DFT results

Calculations on Rb5ErHfMo6O24 [R-3c, No. 167] with DFT (r2SCAN) yield a number of 4p electrons per rubidium atom in filled states of 6.0, a centre of gravity of the occupied Rb 4p states with respect to the top of the valence band of -8.04 eV, a number of 5d electrons per erbium atom in filled states of 1.1, a centre of gravity of the occupied Er 5d states with respect to the top of the valence band of -2.57 eV, a number of 5d electrons per hafnium atom in filled states of 1.7 and a centre of gravity of the occupied Hf 5d states with respect to the top of the valence band of -3.14 eV.